Task: estimate the HSE06, as a correction to r2SCAN+rVV10 result for the (001) surface of Ag2CdSiTe4 (I-42m).
Answer: surface ionisation energy calculated with HSE06 5.00 eV and EA (HSE06, most stable surface) 3.75 eV

Task: estimate the r2SCAN meta-GGA result for NaPbVO5 (C2/c).
Answer: hole effective mass at 2 degrees from the crystallographic c direction 1.6 mₑ, b-axis hole effective mass 3.9 mₑ and valence-band hole effective mass at an angle of 2° to the reciprocal axis a* 7.1 mₑ

Q: What does r2SCAN meta-GGA give for Ba1 Br4 Cs2 (#122)?
A: The modulus of rigidity (G) is 6 GPa and the E-modulus is 16 GPa.

Q: What does r2SCAN meta-GGA give for Ga2 Ir3 Zn1 (#123)?
A: The stiffness coefficient c11 is 376 GPa, the stiffness coefficient c12 is 182 GPa, the stiffness coefficient c13 is 179 GPa, the stiffness coefficient c33 is 367 GPa, the stiffness coefficient c44 is 108 GPa and the stiffness coefficient c66 is 112 GPa.

Q: What does r2SCAN meta-GGA give for Nb3 Si2 Ti3 (#155)?
A: The 3d-projected local density of states at the Fermi level per eV per titanium atom is 1.30, the 4d-projected local density of states at the Fermi level per eV per niobium atom is 1.28 and the 3p-projected local density of states at the Fermi level per eV per silicon atom is 0.29.

Q: What does r2SCAN+rVV10 give for Al2 Ba3 P4 (#15)?
A: The gravimetric heat capacity at constant volume (298 K) is 0.347 kJ/(kg K).

Task: estimate the r2SCAN+rVV10 result for I3 Nb1 (#12).
Answer: stiffness coefficient c11 24.5 GPa, stiffness coefficient c12 6.0 GPa, stiffness coefficient c13 6.4 GPa, stiffness coefficient c22 24.6 GPa, stiffness coefficient c23 6.3 GPa and stiffness coefficient c33 40.9 GPa

Task: estimate the r2SCAN meta-GGA result for LaAuIn3 (I4mm) (remark: metallic, and in good metals electrons carry most of the heat).
Answer: ratio of bulk modulus to shear modulus 2.47, speed of sound (longitudinal) 3.53 km/s, transverse speed of sound 1.81 km/s, mean sound velocity vm 2.03 km/s, θD 205 K and minimum lattice contribution to the thermal conductivity 0.46 W/m-K

Q: What does DD-RSH-CAM give for S-site F (F_S) in Mg4 N12 P6 S1 (#217)?
A: The E(3−/2−) - E_VBM is 7.48 eV and the E_CBM - E(3−/2−) is 0.08 eV.

Task: estimate the r2SCAN+U result for the (211) F4 Mn1 surface (#88) (outermost layer F, subsurface F and 3 F, from the bulk band edges).
Answer: conduction band minimum below the vacuum level 7.68 eV

Q: What does r2SCAN meta-GGA give for Ga1 Pd2 Sr2 (#71)?
A: The optical dielectric constant (real part, 633 nm) is -6.1 and the imaginary part of the dielectric constant at a wavelength of 633 nm is 9.0.

Task: estimate the r2SCAN+rVV10 result for F1 P1 S2 (#52).
Answer: stiffness coefficient c44 4.5 GPa, stiffness coefficient c55 2.6 GPa and stiffness coefficient c66 3.1 GPa